Compound, Space group, Functional, net magnetic moment μ [μB per atom]
NpHBr5, "C2/c, no. 15", r2SCAN+rVV10, 0.43
Ca17PbGa18Se18S27, "P3m1, no. 156", vdW-DF-cx, 0.00
HgAuTeF, "P21/m, no. 11", DFT (r2SCAN), 0.00
SrCd2In, "Amm2, no. 38", DFT (r2SCAN), 0.00
NbVO5, P4/nmm, DFT (r2SCAN), 0.00
Ag3InGa2Se6, I-4, r2SCAN+rVV10, 0.00
beta-lithium vanadyl arsenate, -, r2SCAN+U, 0.00
BaAl2ZrO6, "C2/c, no. 15", DFT (r2SCAN), 0.00